Crystal	Symmetry	Method	Result
ψ-Au₃In₂	-	PET-MAD-S 1.6 (machine-learned potential)	conventional cell volume (Z = 1) 106.6 Å³
C15 ZrMo2	Fd-3m	revPBE	conventional cell volume 446.2 Å³; number of formula units Z 8
BaAl₄SnTe₈	C2	DFT-r2SCAN	conventional cell volume 977.8 Å³; number of atoms in the cell 28
HfTaNbC₂	Imm2	MACE-MPA-0 (machine-learned potential)	conventional cell volume 137.5 Å³; number of formula units Z 2
Li₂ReMoO₆	R-3	DFT-PBE	conventional cell volume (hexagonal axes) 314.2 Å³; number of atoms in the cell 30
CsSrInBr₆	P312	DFT-PBEsol	conventional cell volume 375.8 Å³; number of atoms in the cell 9; volume per atom 41.75 Å³
Fe₃NiSi₂	Amm2	DFT-PBEsol	conventional cell volume 127.3 Å³; number of atoms in the cell 12
ordered PbSe₀.₇₅Te₀.₂₅	Cmmm	r2SCAN-L	conventional cell volume 496.8 Å³; number of atoms in the cell 16; volume per atom 31.05 Å³
Li₂Pd₂PtS₄	C2/m	r2SCAN+rVV10	conventional cell volume (Z = 2) 302.0 Å³
Nb₂Mo	P4/mmm	r2SCAN+SOC	conventional cell volume 102.6 Å³; number of formula units Z 2
Pb₄Mg₂Se₅Te	P-3m1	r2SCAN+SOC	conventional cell volume 328.2 Å³; number of formula units Z 1
K₂Ca₇	P-3m1	r2SCAN+rVV10	conventional cell volume 424.3 Å³; number of formula units Z 1
CsRb₂Au₃Sb₂	R-3m	PET-OMat-S (machine-learned potential)	conventional cell volume (hexagonal axes, Z = 3) 875.7 Å³
Ba₈IrAu₂Zn	P2/m	DFT-r2SCAN	conventional cell volume 576.5 Å³; number of atoms in the cell 12
LiSbS	P2₁/m	DFT-PBEsol	conventional cell volume (Z = 2) 135.7 Å³
CaScSb	P4/nmm	AM05+SOC	conventional cell volume (Z = 2) 159.3 Å³; volume per atom 26.55 Å³